Simulation summary

[GGA-PBEsol] hafnium germanate (Cmmm, #65): cell volume V (Z = 2) = 131.1 Å³
[r²SCAN] AuIrS2 (R-3m, #166): cell volume V (hexagonal axes, 12 atoms) = 230.6 Å³
[PET-OMat-S (machine-learned potential)] LaTeO3F (P-1, #2): cell volume V (12 atoms) = 246.4 Å³
[HSE06] Zn3Hf4O9F4 (R3, #146): cell volume V (hexagonal axes, Z = 3) = 707.4 Å³, volume per atom = 11.79 Å³
[r2SCAN+rVV10] As4SeS2 (Pnma): cell volume V = 752.1 Å³, number of atoms in the cell = 28, volume per atom = 26.86 Å³
[r2SCAN+SOC] BaCaSb (I4/mmm, #139): cell volume V (Z = 4) = 453.8 Å³
[r²SCAN] LaICl2 (Cmcm, #63): cell volume V (Z = 4) = 474.2 Å³
[GGA-PBEsol] RbLiPtF6 (P312, #149): cell volume V = 149.1 Å³, number of atoms in the cell = 9
[r²SCAN] CsLuTe2 (R-3m, #166): cell volume V (hexagonal axes) = 460.3 Å³, number of formula units Z = 3
[PBE+D3(BJ)] W2Mo2S7Se (Pm, #6): cell volume V (12 atoms) = 211.6 Å³
[r²SCAN] PdGa4 (Ccce, #68) (remark: doubtful): cell volume V (20 atoms) = 360.6 Å³, volume per atom = 18.03 Å³
[r²SCAN] Na2PtH5 (P4/mmm, #123): cell volume V (Z = 1) = 93.84 Å³
[LDA] SiGe (Cm): cell volume V (24 atoms) = 502.0 Å³
[r²SCAN] face-centered cubic platinum: cell volume V = 61.14 Å³, number of atoms in the cell = 4, volume per atom = 15.28 Å³
[GAM] Hf2Ir (I4/mcm, #140): cell volume V (12 atoms) = 238.0 Å³
[GGA-PBEsol] CdBeTiSe4 (I-4, #82): cell volume V = 343.3 Å³, number of formula units Z = 2
[GGA-PBE] AlB3N4 (P-43m, #215): cell volume V = 56.73 Å³, number of atoms in the cell = 8
[MACE-MPA-0+D3(BJ) (machine-learned potential)] cubic strontium zirconium oxide: cell volume V = 72.73 Å³, number of formula units Z = 1
[GGA-PBEsol] half-Heusler ZrCoSb (F-43m): cell volume V (12 atoms) = 218.6 Å³
[r2SCAN+rVV10] SnMo2O5 (C2/c, #15): cell volume V (32 atoms) = 375.7 Å³
[LDA] GeSb2Se4 (I-4m2): cell volume V = 347.4 Å³, number of formula units Z = 2, volume per atom = 24.81 Å³
[LDA] La2Co2Ga (R-3m): cell volume V (hexagonal axes, Z = 3) = 348.1 Å³
[LDA] TiTaWSi6 (P2, #3): cell volume V (Z = 1) = 121.9 Å³
[r²SCAN] SrZnOsO4 (I4mm, #107): cell volume V = 180.6 Å³, number of atoms in the cell = 14
[r²SCAN] V3Mn2Pd (P4/mmm, #123): cell volume V = 75.02 Å³, number of atoms in the cell = 6
[r2SCANh] Co3O2(BO3) ludwigite: cell volume V = 326.2 Å³, number of atoms in the cell = 36, volume per atom = 9.060 Å³
[GGA-PBEsol] LiMgPtSn (F-43m): cell volume V (Z = 4) = 264.0 Å³, volume per atom = 16.50 Å³
[PBE+U] Eu2Mn2CoSi5 (Ibam, #72): cell volume V (40 atoms) = 662.8 Å³, volume per atom = 16.57 Å³
[PET-OMat-S+D3(BJ) (machine-learned potential)] Ga4P3As (R3m): cell volume V (hexagonal axes) = 500.0 Å³, number of formula units Z = 3
[rev-vdW-DF2] r-BN (R3m): cell volume V (hexagonal axes) = 53.02 Å³, number of formula units Z = 3
[SevenNet-l3i5 (machine-learned potential)] Ag2TaSbO6 (R-3, #148): cell volume V (hexagonal axes) = 369.6 Å³, number of formula units Z = 3
[PBE+U] La3CoO6 (Cmc21, #36): cell volume V (Z = 4) = 640.0 Å³